First-principles data

[r2SCAN+rVV10] TlAuS2 (thallium gold sulfide) [I-42d], (213) slab (remark: perhaps lowered by a distortion): γ_surf = 0.25 J/m2
[r2SCAN] BaTa6O16 (barium tantalum oxide) [Amm2], (001) slab (remark: may be polar): γ_surf = 1.17 J/m2
[r2SCAN] GaRuO4 [I41md], (100) surface: γ_surf = 1.01 J/m2
[rev-vdW-DF2] Hf3Zr2Mn [Cmmm], (100) surface, 4.9 Å film (remark: doubtful: it includes the strain energy of another functional's geometry): γ_surf = 1.67 J/m2
[r2SCAN+rVV10] Hg2CdS3 (mercury cadmium sulfide) [Cc], (13-3) slab: γ_surf = 0.44 J/m2
[r2SCAN+rVV10] Ni5AsTe2 [I4/mmm], (001) surface, ending in Te over 2 Ni: γ_surf = 0.25 J/m2
[r2SCAN+D4] Cu2SiSe3(01-11) [P3_1] (remark: may be polar): γ_surf = 0.56 J/m2
[PBEsol] Ba2Pt2Al intermetallic [R-3m], (11-20) slab, 8.7 Å slab: γ_surf = 0.69 J/m2
[r2SCAN] Ti13Ga3B20 (titanium gallium boride) [P-3m1], (0001) slab: γ_surf = 2.08 J/m2
[r2SCAN] Ti2Ni3Be [P63/mmc], (11-23) surface: γ_surf = 2.43 J/m2
[MACE-MPA-0 (machine-learned potential)] Zr2PtGa2 intermetallic [P4/mbm], (100) slab, 16.2 Å slab: γ_surf = 1.64 J/m2
[r2SCAN+rVV10] LiMg2SbP(111) [Cmcm]: γ_surf = 0.60 J/m2
[r2SCAN+rVV10] CuInTeS(012) [I2_12_12_1]: γ_surf = 0.51 J/m2
[r2SCAN] Ti4Mo intermetallic [I4/m], (101) slab, 8.7 Å slab: γ_surf = 2.28 J/m2
[r2SCAN+rVV10] Zn(NO2)F3(11-20) [P6_3/m] (remark: perhaps lowered by a distortion): γ_surf = 0.33 J/m2
[r2SCAN] V2Tc2Si (vanadium technetium silicide) [I4/mmm], (001) slab: γ_surf = 2.42 J/m2
[r2SCAN] Ti4SiN3(20-23) [P6_3/mmc]: γ_surf = 1.98 J/m2
[r2SCAN] IrCo2 intermetallic [C2/m], (001) slab, 11.6 Å slab (remark: doubtful: it includes the strain energy of another functional's geometry): γ_surf = 2.34 J/m2
[r2SCAN] PbGeO4(001) [I4_1/a]: γ_surf = 0.77 J/m2
[r2SCAN] alpha-elemental tin(111) [Fd-3m]: γ_surf = 0.81 J/m2 [experiment: Sn (I41/amd): mean surface energy 0.685 J/m² (in Sn vapour, wire stretching)]
[r2SCAN+rVV10] Y3SbTe2(010) [Immm], terminated by Y3SbTe2 over Y3SbTe2: γ_surf = 0.63 J/m2
[r2SCAN+rVV10] BiIn2Te4 [I4/m], (110) surface (remark: may be polar): γ_surf = 0.42 J/m2
[r2SCAN] pyrite-type nickel disulphide(210): γ_surf = 0.79 J/m2
[r2SCAN+D3(BJ)-ATM] In4AsSb3(010) [C2/m], 4.2 Å slab (remark: doubtful: it includes the strain energy of another functional's geometry): γ_surf = 0.49 J/m2
[r2SCAN+U] Mg2Ni3O8 (magnesium nickel oxide) [C2/m], (100) slab, terminated by Mg over 4 O: γ_surf = 0.88 J/m2
[r2SCAN] monoclinic rubidium tantalate(001) [C2/m]: γ_surf = 0.38 J/m2
[r2SCAN] dizinc stannate(110) [Cmmm], terminated by Zn over O: γ_surf = 0.56 J/m2
[r2SCAN] Mg2HgCdS4 (magnesium mercury cadmium sulfide) [P-42m], (110) slab: γ_surf = 0.51 J/m2
[PET-OMat-S+D3(BJ) (machine-learned potential)] Sr3SSe2 [P-3m1], (11-20) surface, 6.5 Å film: γ_surf = 0.98 J/m2
[PBEsol+SOC] UFe2Si2 (uranium iron silicide) [I4/mmm], (100) slab, 3.9 Å slab: γ_surf = 2.13 J/m2
[r2SCAN] ZrNi4Zn [F-43m], (110) surface, ending in half a plane of Ni over ZrNi2Zn: γ_surf = 2.27 J/m2
[SOGGA] WNiAl intermetallic [Cmmm], (010) slab, 14.7 Å slab (remark: doubtful: it includes the strain energy of another functional's geometry): γ_surf = 3.52 J/m2